Simulation summary

| formula | symmetry | system | theory | result |
|---|---|---|---|---|
| Zr2Pd2GaSb | I-42d | at 300 K | r2SCAN | median free path (heat carriers) 68 nm; median speed (heat carriers) 2.6 km/s; median lifetime (heat carriers) 19 ps |
| Cs2USeBr5 | I4mm | - | r2SCAN+U | band centre from the valence band top (filled shells, Se 4p) -0.41 eV; electrons per atom (filled shells, Br 4p) 5.3; band centre from the valence band top (filled shells, Br 4p) -2.15 eV |
| Rb$_2$Cu$_2$ThTe$_4$ | C2/m | - | r2SCAN+rVV10 | elastic constant (C44) 13.2 GPa; elastic constant (C55) 16.6 GPa; elastic constant (C66) 13.7 GPa; elastic constant (C15) 0.4 GPa; elastic constant (C25) -0.5 GPa; elastic constant (C35) 3.3 GPa |
| Ti$_3$GeO$_8$ | C222 | - | HSE06 | calculated least direct gap 3.97 eV |
| H$_2$As$_2$ZrO$_6$ | P$\bar{3}$ | - | r2SCAN | electron effective mass 1.25 m_e |
| Y$_2$IrSi | Amm2 | - | r2SCAN | mean Bader basin volume (Y) 16.1 Å³; mean Bader basin volume (Ir) 31.4 Å³; mean Bader basin volume (Si) 24.3 Å³ |
| Hf3Te2 | I4/mmm | - | r2SCAN+rVV10 | density 10.60 g/cm³; energy above competing phases -31 meV/atom; cohesive energy 5.72 eV/atom; states at Fermi level 0.38 per eV per atom |
| CrIrCl6 | C2 | - | HSE06 | calculated layer band gap 3.12 eV |